Calculated properties

Crystal & Space group & Case & Functional & Result \\
\hline
Rh2TiSb & I4/mmm & - & r²SCAN & ΔE_hull 122 meV per atom; atomisation energy per atom 5.22 eV per atom; electronic density of states at the Fermi level N(EF) 0.50 per eV per atom; band value of the electronic specific heat coefficient 4.72 mJ/(mol K²); mass density 10.01 g/cc; ΔHf (incl. SOC) -0.685 eV per atom \\
cubic HfZr3O & No. 221 & - & PBEsol & minimum optical phonon frequency ω_min at the Γ point (imaginary modes negative) 139.9 cm^-1; average linear CTE at room temperature 6.745 ppm/°C; Grüneisen coefficient at a temperature of 300 K 1.349; molar heat capacity at constant pressure and 300 K 115.70 J/(mol K); entropy S at T = 298.15 K 159.45 J/(mol K) \\
Pt5Ni4 & - & (001)-oriented film, around 8 Å thick, {210} surface in the parent cubic setting & PBEsol+DMFT & Sommerfeld coefficient γ 64.089 mJ/(mol K²) \\
orthorhombic Ge2SiSe4Br4 & No. 17 & - & a learned potential, harmonic, on a structure that the potential relaxed and DFT didn't & upper-to-lower edge frequency ratio of the lowest phonon band gap (machine-learning potential, 1 if no gap) 1.05; EZP (ML potential) 31.0 meV per atom; harmonic lattice entropy at 298 K from ML force field phonons 455 J/(mol K) \\
rhombohedral Tm3O4F & No. 166 & - & r²SCAN, harmonic, at constant volume & lattice specific heat at 298 K in the harmonic approximation (r2SCAN) 161.6 J/(mol K) \\
hexagonal TiAuAl(11-20) & No. 187 & film 4.3 angstroms in thickness & PBEsol+DMFT & Sommerfeld coefficient γ 13.137 mJ/(mol K²) \\
cubic SrCa3O4 & No. 221 & - & r²SCAN & heat capacity at constant volume (50 K) 19.2 J/(mol K); heat capacity at constant volume (100 K) 77.6 J/(mol K); heat capacity at constant volume (200 K) 146.4 J/(mol K); heat capacity at constant volume (298 K) 172.0 J/(mol K); heat capacity at constant volume (600 K) 192.0 J/(mol K); heat capacity at constant volume (1000 K) 196.8 J/(mol K) \\
monoclinic C2H6NiO6 & No. 14 & - & r²SCAN+U+rVV10 & heat capacity at constant volume (50 K) 32 J/(mol K); heat capacity at constant volume (100 K) 84 J/(mol K); heat capacity at constant volume (200 K) 147 J/(mol K); heat capacity at constant volume (298 K) 184 J/(mol K); heat capacity at constant volume (600 K) 255 J/(mol K); heat capacity at constant volume (1000 K) 302 J/(mol K) \\
monoclinic Ti4GeSb7 & No. 6 & - & r²SCAN & ΔE_hull 51 meV per atom; atomisation energy per atom 3.74 eV per atom; electronic density of states at the Fermi level N(EF) 0.36 per eV per atom; band value of the electronic specific heat coefficient 10.1 mJ/(mol K²); mass density 7.29 g/cc; ΔHf (incl. SOC) -0.372 eV per atom \\
eta-phase Ti4Fe2O & - & - & r²SCAN & ΔE_hull 25 meV per atom; atomisation energy per atom 5.37 eV per atom; electronic density of states at the Fermi level N(EF) 0.39 per eV per atom; band value of the electronic specific heat coefficient 6.44 mJ/(mol K²); mass density 5.85 g/cc \\
Sr3Au7Ge4 & Imm2 & - & r²SCAN & ΔE_hull 26 meV per atom; atomisation energy per atom 3.74 eV per atom; electronic density of states at the Fermi level N(EF) 0.28 per eV per atom; band value of the electronic specific heat coefficient 9.4 mJ/(mol K²); mass density 10.8 g/cc; ΔHf (incl. SOC) -0.542 eV per atom \\
tetragonal YZr4Ir5 & No. 123 & - & r²SCAN & ΔE_hull 81 meV per atom; atomisation energy per atom 7.13 eV per atom; electronic density of states at the Fermi level N(EF) 0.72 per eV per atom; band value of the electronic specific heat coefficient 16.9 mJ/(mol K²); mass density 12.76 g/cc; ΔHf (incl. SOC) -0.862 eV per atom \\